DFT results

monoclinic Sn₂Ge₃Si₃ in Cm by PET-MAD-S 1.6 (machine-learned potential) => unit-cell volume (32 atoms) 787.1 Å³, volume per atom 24.60 Å³
rhombohedral BaAl₂Sb₂O₇ in R32 by r2SCAN => unit-cell volume (hexagonal axes, Z = 3) 620.3 Å³
trigonal Cr₃TeBr₇ in P3m1 by r2SCAN+U+rVV10 => unit-cell volume (Z = 1) 294.4 Å³
hexagonal KBaSb in P6̄2m by HSE06 => unit-cell volume (9 atoms) 389.9 Å³
orthorhombic Ti₁₁B₁₀ in Cmmm by r2SCAN => unit-cell volume 458.6 Å³, number of formula units Z 2
triclinic RbTiI₃ in P1 by r2SCAN+U+rVV10 => unit-cell volume (60 atoms) 2338 Å³
tetragonal ScGa₂AlN₄ in P4̄m2 by r2SCAN => unit-cell volume 95.22 Å³, number of formula units Z 1, volume per atom 11.90 Å³
rhombohedral CdHgSTe in R3m by PBEsol => unit-cell volume (hexagonal axes) 354.5 Å³, number of atoms in the cell 12
orthorhombic Cs₂NiSb₂ in Cmcm by r2SCAN => unit-cell volume 759.6 Å³, number of formula units Z 4
rhombohedral Ga₂PSb in R3̄m by PET-OMat-S (machine-learned potential) => unit-cell volume (hexagonal axes) 248.3 Å³, number of formula units Z 3
O'3-NaNiO₂ by SevenNet-0 (machine-learned potential) => unit-cell volume 81.89 Å³, number of atoms in the cell 8, volume per atom 10.24 Å³
NiRhTe4 in P21/c by r2SCAN => unit-cell volume 271.9 Å³, number of atoms in the cell 12
rhombohedral Ca₆La₆ScGa₆Al₆Hf₆SbO₄₈ in R3̄ by r2SCAN => unit-cell volume (hexagonal axes, 240 atoms) 3103 Å³
defect chalcopyrite CdGa₂Te₄ in I4̄ by PBE => unit-cell volume 471.3 Å³, number of formula units Z 2
orthorhombic YbAsO₄ in Cmcm by HSE06 => unit-cell volume 343.2 Å³, number of atoms in the cell 24
RbSbB6O12 in R-3 by r2SCAN+rVV10 => unit-cell volume (hexagonal axes, 120 atoms) 1608 Å³, volume per atom 13.40 Å³
tetragonal Ag₂ZnPbTe₄ in I4̄ by HSE06 => unit-cell volume 530.8 Å³, number of atoms in the cell 16
γ-CuTi-type ZrAg by HSE06+D3 => unit-cell volume (Z = 2) 75.84 Å³, volume per atom 18.96 Å³
PO2 in R3m by r2SCAN+rVV10 => unit-cell volume (hexagonal axes) 255.6 Å³, number of atoms in the cell 18
Cu2CdSiSeTe3 in Cm by r2SCAN0+SOC => unit-cell volume 423.2 Å³, number of atoms in the cell 16
Y3RhSi3 in C2/m by r2SCAN => unit-cell volume (28 atoms) 566.7 Å³, volume per atom 20.24 Å³
trigonal Zr₁₀Ga₆N in P3̄1m by PBEsol => unit-cell volume 312.4 Å³, number of atoms in the cell 17, volume per atom 18.37 Å³
rhombohedral BaCa₃Zr₄O₁₂ in R3̄ by r2SCAN => unit-cell volume (hexagonal axes, 120 atoms) 1618 Å³
monoclinic HfWSi₂C₄ in Cm by PBEsol => unit-cell volume 194.5 Å³, number of formula units Z 2
tetragonal RbNaCa₂P₂ in P4mm by optB88-vdW => unit-cell volume 181.6 Å³, number of formula units Z 1, volume per atom 30.27 Å³
Ni2Pt in P2/m by r2SCAN => unit-cell volume 74.70 Å³, number of atoms in the cell 6
rhombohedral Fe₂ScTiO₆ in R3 by r2SCAN+U => unit-cell volume (hexagonal axes) 321.3 Å³, number of atoms in the cell 30
tetragonal Sr₃Co₂O₄Cl₂ in I4/mmm by MACE-MPA-0 (machine-learned potential) => unit-cell volume (22 atoms) 370.0 Å³
K2Hg3Ge2S8 in C2 by PBEsol => unit-cell volume 772.8 Å³, number of atoms in the cell 30
hexagonal YHf₂B₆ in P6/mmm by r2SCAN => unit-cell volume 94.95 Å³, number of formula units Z 1
orthorhombic I in Cmce by r2SCAN+rVV10 => unit-cell volume 328.2 Å³, number of atoms in the cell 8
orthorhombic MoRu₇ in Fmm2 by r2SCAN => unit-cell volume (32 atoms) 439.2 Å³